Calculated properties

| crystal | symmetry | case | method | volume [Å³/atom] |
|---|---|---|---|---|
| Fe2MoO6 | No. 60 | - | r2SCAN+U | 13 |
| In5Al2P4As3 | No. 160 | biaxial ε_∥ = +1.6%, (0001) plane | DFT (r2SCAN) | 26 |